Calculated properties

monoclinic Sr3WO6 (tristrontium tungstate) (space group #14) | r2SCAN+rVV10 | electron polaron level depth (E_CBM − ε_pol) 1.32 eV | stabilization energy due to electron self-trapping 0.37 eV | energy gain from electron self-localization on a metal or metalloid atom 0.37 eV